| crystal | space group | theory | result |
|---|---|---|---|
| TiTe | P-6m2, #187 | r²SCAN | wavenumber of the lowest-lying optical phonon at the Brillouin zone centre (negative if imaginary) 225.0 cm^-1; mean linear expansion coefficient α at room temperature 10.86 10⁻⁶/K; basal-plane linear expansion coefficient α_⊥ at room temperature 11.38 10⁻⁶/K; c-axis coefficient of thermal expansion (CTE) at room temperature 9.797 10⁻⁶/K; Gruneisen gamma at room temperature 1.615; isobaric heat capacity C_p at room temperature 48.06 J/(mol K) |
| HfTi3N4 | Pmmm, #47 | GGA-PBEsol | wavenumber of the lowest-lying optical phonon at the Brillouin zone centre (negative if imaginary) 155.0 cm^-1; mean linear expansion coefficient α at room temperature 6.434 10⁻⁶/K; Gruneisen gamma at room temperature 1.744; isobaric heat capacity C_p at room temperature 153.52 J/(mol K); entropy (298.15 K) 136.48 J/(mol K) |
| Ba2GaNbO6 | Fm-3m, #225 | PET-OMAD-S (machine-learned potential) | wavenumber of the lowest-lying optical phonon at the Brillouin zone centre (negative if imaginary) 122.2 cm^-1; mean linear expansion coefficient α at room temperature 10.33 10⁻⁶/K; Gruneisen gamma at room temperature 1.867; isobaric heat capacity C_p at room temperature 209.5 J/(mol K); entropy (298.15 K) 227.3 J/(mol K) |
| Hf2ZrTiO8 | Cmmm, #65 | GGA-PBEsol | wavenumber of the lowest-lying optical phonon at the Brillouin zone centre (negative if imaginary) 80.86 cm^-1; mean linear expansion coefficient α at room temperature 3.678 10⁻⁶/K; Gruneisen gamma at room temperature 0.904; isobaric heat capacity C_p at room temperature 231.4 J/(mol K); entropy (298.15 K) 230.8 J/(mol K) |
| VMo | Fd-3m, #227 | PET-OMAD-S (machine-learned potential) | wavenumber of the lowest-lying optical phonon at the Brillouin zone centre (negative if imaginary) 227.5 cm^-1; mean linear expansion coefficient α at room temperature 6.118 10⁻⁶/K; Gruneisen gamma at room temperature 1.472; isobaric heat capacity C_p at room temperature 46.00 J/(mol K); entropy (298.15 K) 53.48 J/(mol K) |
| MgCdHgS3 | Cm, #8 | PET-OMAD-S (machine-learned potential) | wavenumber of the lowest-lying optical phonon at the Brillouin zone centre (negative if imaginary) 36.30 cm^-1; mean linear expansion coefficient α at room temperature 2.666 10⁻⁶/K; Gruneisen gamma at room temperature 0.295; isobaric heat capacity C_p at room temperature 137.40 J/(mol K); entropy (298.15 K) 215.40 J/(mol K) |
| BaSb | P-6m2, #187 | GGA-PBEsol | wavenumber of the lowest-lying optical phonon at the Brillouin zone centre (negative if imaginary) 79.84 cm^-1; mean linear expansion coefficient α at room temperature 13.52 10⁻⁶/K; basal-plane linear expansion coefficient α_⊥ at room temperature 11.31 10⁻⁶/K; c-axis coefficient of thermal expansion (CTE) at room temperature 17.93 10⁻⁶/K; Gruneisen gamma at room temperature 1.168; isobaric heat capacity C_p at room temperature 49.84 J/(mol K) |
| 2H delafossite YCuO2 | - | GGA-PBEsol | wavenumber of the lowest-lying optical phonon at the Brillouin zone centre (negative if imaginary) 36.04 cm^-1; mean linear expansion coefficient α at room temperature 1.160 10⁻⁶/K; basal-plane linear expansion coefficient α_⊥ at room temperature 2.130 10⁻⁶/K; c-axis coefficient of thermal expansion (CTE) at room temperature -0.780 10⁻⁶/K; Gruneisen gamma at room temperature 0.192; isobaric heat capacity C_p at room temperature 81.28 J/(mol K) |